CaCoSi4O10 (Ccce)
functional: r2SCAN+U
one-dimensional r.m.s. amplitude of vibration of calcium atoms at 0 K: 0.050 Å
one-dimensional r.m.s. amplitude of vibration of cobalt atoms at 0 K: 0.043 Å
one-dimensional r.m.s. amplitude of vibration of silicon atoms at 0 K: 0.042 Å
one-dimensional r.m.s. amplitude of vibration of oxygen atoms at 0 K: 0.064 Å

La2AgAuGe2 (P3m1)
functional: HSE06
computed VBM–CBM gap: 0.0 eV